Simulation summary

Within r²SCAN, Y2AuZn16 [R3m, #160] is found to have a wavelength at the reflectance minimum of 630 nm and a reflectance at the dip of 55 %.
Within r²SCAN, HfCuZn2 [F-43m, #216] is found to have a wavelength at the reflectance minimum of 450 nm and a reflectance at the dip of 40 %.
SrPd4Bi12 [Im-3] was studied in r2SCAN+rVV10, where its wavelength at the reflectance minimum equals 390 nm and its reflectance at the dip equals 55 %.
Sr2ZnAl2 [C2/m] was studied in r²SCAN, where its wavelength at the reflectance minimum equals 560 nm and its reflectance at the dip equals 50 %.